Compound	Symmetry	Theory	Result	experiment
NbMnO₄	C2/m	r²SCAN+U	vibrational entropy (50 K) 5.4 J/(mol K); vibrational entropy (100 K) 24.0 J/(mol K); vibrational entropy (200 K) 70.2 J/(mol K); vibrational entropy (298 K) 110.4 J/(mol K); vibrational entropy (600 K) 199.2 J/(mol K); vibrational entropy (1000 K) 271.2 J/(mol K)	-
rubidium hydrogen selenate (RbHSeO₄)	P2₁2₁2₁	DFT (r2SCAN)	vibrational entropy (50 K) 30.1 J/(mol K); vibrational entropy (100 K) 69.3 J/(mol K); vibrational entropy (200 K) 127.4 J/(mol K); vibrational entropy (298 K) 170.8 J/(mol K); vibrational entropy (600 K) 264.6 J/(mol K); vibrational entropy (1000 K) 343.7 J/(mol K)	-
Ba4AlSbO8	Cmmm	DFT (r2SCAN)	vibrational entropy (50 K) 28 J/(mol K); vibrational entropy (100 K) 95 J/(mol K); vibrational entropy (200 K) 230 J/(mol K); vibrational entropy (298 K) 336 J/(mol K); vibrational entropy (600 K) 556 J/(mol K); vibrational entropy (1000 K) 728 J/(mol K)	-
lanthanum nickel borocarbide (LaNi₂B₂C)	I4/mmm	DFT (r2SCAN)	vibrational entropy (50 K) 7.8 J/(mol K); vibrational entropy (100 K) 33.6 J/(mol K); vibrational entropy (200 K) 85.8 J/(mol K); vibrational entropy (298 K) 128.4 J/(mol K); vibrational entropy (600 K) 217.8 J/(mol K); vibrational entropy (1000 K) 289.8 J/(mol K)	-
MgF2	Pa-3	DFT (r2SCAN)	vibrational entropy (50 K) 1.5 J/(mol K); vibrational entropy (100 K) 9.6 J/(mol K); vibrational entropy (200 K) 33.9 J/(mol K); vibrational entropy (298 K) 55.8 J/(mol K); vibrational entropy (600 K) 102.3 J/(mol K); vibrational entropy (1000 K) 139.2 J/(mol K)	MgF2 (rutile, P42/mnm): standard entropy 57.2 J/(mol K) (298 K)
C₆H₁₅BrN₃NaO₃	P31c	r²SCAN+rVV10	vibrational entropy (50 K) 29 J/(mol K); vibrational entropy (100 K) 84 J/(mol K); vibrational entropy (200 K) 191 J/(mol K); vibrational entropy (298 K) 287 J/(mol K); vibrational entropy (600 K) 534 J/(mol K); vibrational entropy (1000 K) 786 J/(mol K)	-
IrAgS₂	P2₁/m	DFT (r2SCAN)	vibrational entropy (50 K) 19.2 J/(mol K); vibrational entropy (100 K) 44.4 J/(mol K); vibrational entropy (200 K) 88.4 J/(mol K); vibrational entropy (298 K) 121.2 J/(mol K); vibrational entropy (600 K) 186.4 J/(mol K); vibrational entropy (1000 K) 236.4 J/(mol K)	-
Al₃O₃N	Pnma	DFT (r2SCAN)	vibrational entropy (50 K) 0.7 J/(mol K); vibrational entropy (100 K) 6.3 J/(mol K); vibrational entropy (200 K) 36.4 J/(mol K); vibrational entropy (298 K) 72.8 J/(mol K); vibrational entropy (600 K) 167.3 J/(mol K); vibrational entropy (1000 K) 249.2 J/(mol K)	-
cobalt(II) tetrafluoroborate (Co(BF₄)₂)	C2/c	r²SCAN+U+rVV10	vibrational entropy (50 K) 26 J/(mol K); vibrational entropy (100 K) 72 J/(mol K); vibrational entropy (200 K) 154 J/(mol K); vibrational entropy (298 K) 221 J/(mol K); vibrational entropy (600 K) 373 J/(mol K); vibrational entropy (1000 K) 500 J/(mol K)	-
CaSb₄Te₇	P3̄m1	r²SCAN+rVV10	vibrational entropy (50 K) 106 J/(mol K); vibrational entropy (100 K) 254 J/(mol K); vibrational entropy (200 K) 443 J/(mol K); vibrational entropy (298 K) 559 J/(mol K); vibrational entropy (600 K) 766 J/(mol K); vibrational entropy (1000 K) 918 J/(mol K)	-
CsCl-type AlIr	-	DFT (r2SCAN)	vibrational entropy (50 K) 3.4 J/(mol K); vibrational entropy (100 K) 14.6 J/(mol K); vibrational entropy (200 K) 36.6 J/(mol K); vibrational entropy (298 K) 53.2 J/(mol K); vibrational entropy (600 K) 86.0 J/(mol K); vibrational entropy (1000 K) 110.8 J/(mol K)	-
Heusler Cu2ZrAl	Fm-3m	DFT (r2SCAN)	vibrational entropy (50 K) 13.2 J/(mol K); vibrational entropy (100 K) 43.2 J/(mol K); vibrational entropy (200 K) 95.6 J/(mol K); vibrational entropy (298 K) 131.6 J/(mol K); vibrational entropy (600 K) 198.8 J/(mol K); vibrational entropy (1000 K) 249.2 J/(mol K)	-
GaMn₂ZnO₆	P1	r²SCAN+U	vibrational entropy (50 K) 6 J/(mol K); vibrational entropy (100 K) 33 J/(mol K); vibrational entropy (200 K) 103 J/(mol K); vibrational entropy (298 K) 170 J/(mol K); vibrational entropy (600 K) 319 J/(mol K); vibrational entropy (1000 K) 440 J/(mol K)	-
InGeSbO₆	P4₂nm	DFT (r2SCAN)	vibrational entropy (50 K) 6.3 J/(mol K); vibrational entropy (100 K) 30.6 J/(mol K); vibrational entropy (200 K) 93.6 J/(mol K); vibrational entropy (298 K) 151.2 J/(mol K); vibrational entropy (600 K) 281.7 J/(mol K); vibrational entropy (1000 K) 389.7 J/(mol K)	-
B₃N₃H₃Br₃	Pnma	r²SCAN+rVV10	vibrational entropy (50 K) 48 J/(mol K); vibrational entropy (100 K) 100 J/(mol K); vibrational entropy (200 K) 173 J/(mol K); vibrational entropy (298 K) 229 J/(mol K); vibrational entropy (600 K) 362 J/(mol K); vibrational entropy (1000 K) 485 J/(mol K)	-
SnGeS3	P21/c	r²SCAN+rVV10	vibrational entropy (50 K) 25.0 J/(mol K); vibrational entropy (100 K) 62.5 J/(mol K); vibrational entropy (200 K) 123.0 J/(mol K); vibrational entropy (298 K) 166.0 J/(mol K); vibrational entropy (600 K) 248.5 J/(mol K); vibrational entropy (1000 K) 311.5 J/(mol K)	-
Mn₂Ba₂OSe₂F₂	I4/mmm	DFT (r2SCAN)	vibrational entropy (50 K) 36.0 J/(mol K); vibrational entropy (100 K) 111.6 J/(mol K); vibrational entropy (200 K) 230.4 J/(mol K); vibrational entropy (298 K) 312.3 J/(mol K); vibrational entropy (600 K) 463.5 J/(mol K); vibrational entropy (1000 K) 576.9 J/(mol K)	-
SnO₂Se₂Cl₈	C2/c	r²SCAN+rVV10	vibrational entropy (50 K) 81 J/(mol K); vibrational entropy (100 K) 186 J/(mol K); vibrational entropy (200 K) 343 J/(mol K); vibrational entropy (298 K) 452 J/(mol K); vibrational entropy (600 K) 664 J/(mol K); vibrational entropy (1000 K) 826 J/(mol K)	-
TiAcAsO₂	Cmcm	DFT (r2SCAN)	vibrational entropy (50 K) 12.0 J/(mol K); vibrational entropy (100 K) 41.5 J/(mol K); vibrational entropy (200 K) 96.0 J/(mol K); vibrational entropy (298 K) 136.5 J/(mol K); vibrational entropy (600 K) 217.5 J/(mol K); vibrational entropy (1000 K) 279.5 J/(mol K)	-
KZnB₃H₁₂	R3	DFT (r2SCAN)	vibrational entropy (50 K) 44 J/(mol K); vibrational entropy (100 K) 99 J/(mol K); vibrational entropy (200 K) 187 J/(mol K); vibrational entropy (298 K) 253 J/(mol K); vibrational entropy (600 K) 411 J/(mol K); vibrational entropy (1000 K) 566 J/(mol K)	-
RhTiAs	Pnma	DFT (r2SCAN)	vibrational entropy (50 K) 5.7 J/(mol K); vibrational entropy (100 K) 25.2 J/(mol K); vibrational entropy (200 K) 62.4 J/(mol K); vibrational entropy (298 K) 89.1 J/(mol K); vibrational entropy (600 K) 139.2 J/(mol K); vibrational entropy (1000 K) 177.0 J/(mol K)	-
Mg₃Si₄O₁₂H₂	P1̄	r²SCAN+rVV10	vibrational entropy (50 K) 8 J/(mol K); vibrational entropy (100 K) 40 J/(mol K); vibrational entropy (200 K) 147 J/(mol K); vibrational entropy (298 K) 256 J/(mol K); vibrational entropy (600 K) 525 J/(mol K); vibrational entropy (1000 K) 760 J/(mol K)	standard entropy 260.83 J/(mol K) (298 K)
VF2	P42/mnm	r²SCAN+U	vibrational entropy (50 K) 3.6 J/(mol K); vibrational entropy (100 K) 15.9 J/(mol K); vibrational entropy (200 K) 43.5 J/(mol K); vibrational entropy (298 K) 66.6 J/(mol K); vibrational entropy (600 K) 114.0 J/(mol K); vibrational entropy (1000 K) 151.2 J/(mol K)	-
MnNiCa₃O₆	R3̄c	r²SCAN+U	vibrational entropy (50 K) 7 J/(mol K); vibrational entropy (100 K) 40 J/(mol K); vibrational entropy (200 K) 129 J/(mol K); vibrational entropy (298 K) 208 J/(mol K); vibrational entropy (600 K) 376 J/(mol K); vibrational entropy (1000 K) 512 J/(mol K)	-
PbCdOCl2	P21/c	DFT (r2SCAN)	vibrational entropy (50 K) 34.0 J/(mol K); vibrational entropy (100 K) 79.0 J/(mol K); vibrational entropy (200 K) 144.5 J/(mol K); vibrational entropy (298 K) 189.0 J/(mol K); vibrational entropy (600 K) 272.0 J/(mol K); vibrational entropy (1000 K) 335.0 J/(mol K)	-
Ni4Nb2O9	Pbcn	r²SCAN+U	vibrational entropy (50 K) 10 J/(mol K); vibrational entropy (100 K) 54 J/(mol K); vibrational entropy (200 K) 170 J/(mol K); vibrational entropy (298 K) 273 J/(mol K); vibrational entropy (600 K) 498 J/(mol K); vibrational entropy (1000 K) 680 J/(mol K)	-
AlNiGd₃S₇	P6₃	DFT (r2SCAN)	vibrational entropy (50 K) 37 J/(mol K); vibrational entropy (100 K) 115 J/(mol K); vibrational entropy (200 K) 258 J/(mol K); vibrational entropy (298 K) 361 J/(mol K); vibrational entropy (600 K) 560 J/(mol K); vibrational entropy (1000 K) 710 J/(mol K)	-
W₂NiMgO₈	P1	r²SCAN+U	vibrational entropy (100 K) 49 J/(mol K); vibrational entropy (200 K) 136 J/(mol K); vibrational entropy (298 K) 212 J/(mol K); vibrational entropy (600 K) 385 J/(mol K); vibrational entropy (1000 K) 529 J/(mol K)	-
HoAsSe	Pnma	DFT (r2SCAN)	vibrational entropy (50 K) 11.7 J/(mol K); vibrational entropy (100 K) 40.2 J/(mol K); vibrational entropy (200 K) 83.7 J/(mol K); vibrational entropy (298 K) 111.9 J/(mol K); vibrational entropy (600 K) 163.2 J/(mol K); vibrational entropy (1000 K) 201.3 J/(mol K)	-
Ga4GeSb2Se	I-42m	r²SCAN+rVV10	vibrational entropy (50 K) 41.6 J/(mol K); vibrational entropy (100 K) 110.4 J/(mol K); vibrational entropy (200 K) 220.0 J/(mol K); vibrational entropy (298 K) 293.6 J/(mol K); vibrational entropy (600 K) 428.8 J/(mol K); vibrational entropy (1000 K) 529.6 J/(mol K)	-
chrome carbide (Cr₃C₂)	Pnma	DFT (r2SCAN)	vibrational entropy (50 K) 1.5 J/(mol K); vibrational entropy (100 K) 12.0 J/(mol K); vibrational entropy (200 K) 46.5 J/(mol K); vibrational entropy (298 K) 79.5 J/(mol K); vibrational entropy (600 K) 154.0 J/(mol K); vibrational entropy (1000 K) 214.5 J/(mol K)	standard entropy 85.44 J/(mol K) (298 K)
LaY7O12	C2/c	DFT (r2SCAN)	vibrational entropy (50 K) 22 J/(mol K); vibrational entropy (100 K) 92 J/(mol K); vibrational entropy (200 K) 264 J/(mol K); vibrational entropy (298 K) 412 J/(mol K); vibrational entropy (600 K) 724 J/(mol K); vibrational entropy (1000 K) 970 J/(mol K)	-